Computed values

Formula	Symmetry	Functional	Linear-response magnon bandwidth W [meV]	Curie-Weiss temperature from linear response [K]	Magnon velocity vm calculated by the linear-response method [km/s]	Mean-field T_N from linear-response exchange constants [K]
GdNbO4	C2/c	r2SCAN linear response	0.000	-4	0.10	3.0